Simulation summary

We ran DFT-r2SCAN on PtMgLa2O6 (space group P2_1/c) and found that its per-axis rms displacement of La atoms from equilibrium at 0 K is 0.033 Å, its per-axis rms displacement of Mg atoms from equilibrium at 0 K is 0.047 Å, its per-axis rms displacement of Pt atoms from equilibrium at 0 K is 0.025 Å and its per-axis rms displacement of O atoms from equilibrium at 0 K is 0.057 Å.
When RbCuCl3 (space group C2/c) is calculated with r²SCAN+rVV10, the per-axis rms displacement of Rb atoms from equilibrium at 0 K is 0.060 Å, the per-axis rms displacement of Cu atoms from equilibrium at 0 K is 0.052 Å and the per-axis rms displacement of Cl atoms from equilibrium at 0 K is 0.063 Å.
When Zr6O (space group P-31m) is calculated with DFT-r2SCAN, the per-axis rms displacement of Zr atoms from equilibrium at 0 K is 0.037 Å and the per-axis rms displacement of O atoms from equilibrium at 0 K is 0.054 Å.
When SrF2 (space group P-62m) is calculated with DFT-r2SCAN, the per-axis rms displacement of Sr atoms from equilibrium at 0 K is 0.040 Å and the per-axis rms displacement of F atoms from equilibrium at 0 K is 0.065 Å.